DFT results

Compound & Symmetry & lab value & Method & Thermal expansion coefficient along the c axis at 300 K from a machine-learned potential [ppm/K] \\
\hline
orthorhombic HfCaO₃ & Pnma, #62 & linear thermal expansion coefficient 7 10⁻⁶/K (283 to 1573 K) & a learned potential, quasi-harmonic to first order, on a structure that the potential relaxed and DFT didn't & 10.9 \\